Ag2UO2(SeO3)2 (space group P21/c)
functional: r2SCAN
energy above hull (E_hull): 0.0 meV/atom
E_coh: 4.45 eV/atom
D_calc: 6.01 g cm⁻³
formation energy with SOC: -1.457 eV/atom

UYBa₂S₆ (space group P2₁/c, No. 14)
functional: r²SCAN+rVV10
energy above hull (E_hull): 0.0 meV/atom
E_coh: 5.56 eV/atom
D_calc: 4.84 g cm⁻³
formation energy with SOC: -2.244 eV/atom

ZnAgCsCl₄ (space group P2₁/m, No. 11)
functional: r²SCAN+rVV10
energy above hull (E_hull): 19 meV/atom
E_coh: 3.06 eV/atom
D_calc: 3.93 g cm⁻³

InFeLiF₆ (space group P4₂nm, No. 102)
functional: r²SCAN+U
energy above hull (E_hull): 10 meV/atom
D_calc: 4.42 g cm⁻³

C₁₀H₁₀Cl₂N₂O₂ (space group P2₁, No. 4)
functional: r²SCAN+rVV10
energy above hull (E_hull): 334 meV/atom
E_coh: 4.75 eV/atom
D_calc: 1.58 g cm⁻³

PuSr₂KBr₈ (space group P2/m, No. 10)
functional: r²SCAN+rVV10
energy above hull (E_hull): 74 meV/atom
E_coh: 3.83 eV/atom
D_calc: 4.11 g cm⁻³
formation energy with SOC: -2.120 eV/atom

PdCuRbF₅ (space group Pnma, No. 62)
functional: r2SCAN
energy above hull (E_hull): 11 meV/atom
E_coh: 3.66 eV/atom
D_calc: 4.82 g cm⁻³

MnCsCl₄ (space group C2/m, No. 12)
functional: r²SCAN+U+rVV10
energy above hull (E_hull): 91 meV/atom
D_calc: 3.08 g cm⁻³

AsSe₂ (space group C2/m, No. 12)
functional: r²SCAN+rVV10
energy above hull (E_hull): 37 meV/atom
E_coh: 2.90 eV/atom
D_calc: 5.19 g cm⁻³

ErAl3(BO3)4 (space group R32)
functional: r2SCAN
remark: 4f levels left out
energy above hull (E_hull): 0.0 meV/atom
D_calc: 4.50 g cm⁻³

CaAgZn2F8 (space group I-4m2)
functional: r2SCAN
energy above hull (E_hull): 127 meV/atom
E_coh: 3.81 eV/atom
D_calc: 4.17 g cm⁻³

MgI₂·8H₂O (space group Cmce, No. 64)
functional: r²SCAN+rVV10
energy above hull (E_hull): 3 meV/atom
E_coh: 3.54 eV/atom
D_calc: 2.26 g cm⁻³
formation energy with SOC: -1.138 eV/atom
experimental value: MgI2(H2O)8 (phase not stated): density 2.1 g/cm³